Computed values

r2SCAN run on Ge1 La2 Ni2 P1 in P-6m2, No. 187 finished: incompressibility = 102 GPa
r2SCAN run on Rb2Mg3Mo6O16 in P63/mmc finished: incompressibility = 116 GPa